First-principles data

At the r2SCAN+U shifted to the HSE06 gap level, MnAsO4 [Pnma] shows a refractive index at long wavelengths of 1.94, an electronic permittivity of 3.75, a refractive index at 589 nm of 2.01, a birefringence at long wavelengths of 0.104, a birefringence at 589 nm of 0.124 and a Abbe number of 12.